Simulation summary

YB<sub>4</sub> (100) (P4/mbm) on top of CaAg (010) (Cmcm)
functional: r²SCAN+rVV10
work of separation: 2.00 J/m²
shortest distance across: 2.26 Å
contact potential: 1.04 eV

Ti<sub>6</sub>CN<sub>3</sub> [P2<sub>1</sub>/m]
functional: r²SCAN+DMFT at 600 K
magnetic ions' share of the states at the poorer edge of the gap by DMFT, taken as 0 if there is no gap or a wide band sets it: 0.00 %

Fe-Os compound FeOs [P-6m2]
functional: r²SCAN
volume: 13.0 Å³ per atom

Ca2MnO4 [I41/acd]
functional: HSE
electronic permittivity: 4.91
refractive index: 2.22
birefringence: 0.046
reflectance below the gap: 0.143
electronic polarisability: 10.9 Å³ per formula unit

V-Fe-Pd compound V<sub>6</sub>FePd [Pm-3]
functional: r²SCAN
largest spin moment within a sphere: 1.96 μB

strontium iron fluoride SrFeF<sub>5</sub> [Immm]
functional: r²SCAN+U
largest spin moment within a sphere: 4.05 μB

zirconium ruthenium oxide ZrRu<sub>3</sub>O<sub>8</sub> [Immm]
functional: r²SCAN
density of states within about 0.4 eV of the Fermi level: 0.613 states/eV per atom

cesium rubidium tin telluride CsRbSnTe<sub>3</sub> [P-1]
functional: r²SCAN+rVV10 shifted to the HSE06 gap
refractive index at long wavelengths: 2.34
electronic permittivity: 5.46
refractive index at 589 nm: 2.78
birefringence at long wavelengths: 0.143
birefringence at 589 nm: 0.254
onset of direct absorption at 1 per μm: 1.96 eV